Calculated properties

Task: estimate the r²SCAN result for Cu₄PtBa (P6̄m2).
Answer: volume of the unit cell 103.1 Å³ and number of atoms in the cell 6

Task: estimate the PBEsol result for ZrTiO4 (C2).
Answer: volume of the unit cell 626.3 Å³ and number of atoms in the cell 24

Q: What does r²SCAN give for Rh₂OsCaB₂ (Cmmm)?
A: The volume of the unit cell is 315.1 Å³, the number of formula units Z is 4 and the volume per atom is 13.13 Å³.

Task: estimate the MS2 result for rocksalt tin monoselenide.
Answer: volume of the unit cell 213.1 Å³, number of formula units Z 4 and volume per atom 26.64 Å³

Q: What does MACE-MPA-0 (machine-learned potential) give for CsCl-type PtZr?
A: The volume of the unit cell is 37.99 Å³ and the number of formula units Z is 1.

Task: estimate the r2SCAN+D4 result for Ba2TbNbO6 (I4/m).
Answer: volume of the unit cell 302.2 Å³ and number of formula units Z 2

Q: What does HSE06 give for magnesium boron nitride (Mg₃BN₃) (P4/mmm)?
A: The volume of the unit cell is 74.53 Å³ and the number of formula units Z is 1.

Q: What does r²SCAN give for MoNbN₂ (P3m1)?
A: The volume of the unit cell is 83.39 Å³, the number of atoms in the cell is 8 and the volume per atom is 10.42 Å³.

Q: What does r2SCAN+rVV10+SOC give for cubic cesium hafnium bromide?
A: The volume of the unit cell is 1246 Å³ and the number of formula units Z is 4.

Q: What does LDA+U give for FeGaLa₆O₂ (Fm3̄m) (remark: not the ground state)?
A: The volume of the unit cell is 940.4 Å³ and the number of formula units Z is 4.

Task: estimate the PBE result for ordered Sn₀.₆Ge₀.₄ (P4/mbm).
Answer: volume of the unit cell 244.8 Å³ and number of atoms in the cell 10

Task: estimate the PET-OMat-S (machine-learned potential) result for Ag₂Na₃Cl₅ (C2/m).
Answer: volume of the unit cell 453.4 Å³ and number of formula units Z 2

Q: What does SevenNet-0 (machine-learned potential) give for Hf₂LaNaO₆ (Imm2)?
A: The volume of the unit cell (Z = 2) is 269.1 Å³.

Q: What does r²SCAN give for NaH (Fm-3m)?
A: The volume of the unit cell (8 atoms) is 110.3 Å³.

Q: What does CHGNet 0.3.0 (machine-learned potential) give for TiWO₄ (I4̄m2) (remark: doubtful: it relaxed to a cell whose proportions differ from the given one's by over 8%)?
A: The volume of the unit cell is 152.8 Å³ and the number of atoms in the cell is 12.

Q: What does r²SCAN give for Pb₄MgCaH₂ (P4mm)?
A: The volume of the unit cell is 180.0 Å³ and the number of atoms in the cell is 8.